Computed values

formula; space group; theory; result
NaClO4·2H2O; P-1; r2SCAN+rVV10; unit cell volume (Z = 2) 256.1 Å³
tantalum oxide dichloride; C2/m; vdW-DF3-opt2; unit cell volume (16 atoms) 318.4 Å³
lanthanum chromium borate; R32; r2SCAN+U; "unit cell volume (hexagonal axes) 600.6 Å³; number of atoms in the cell 60"
Al2SSe2; I4_1md; rev-vdW-DF2; "unit cell volume (20 atoms) 539.9 Å³; volume per atom 27.00 Å³"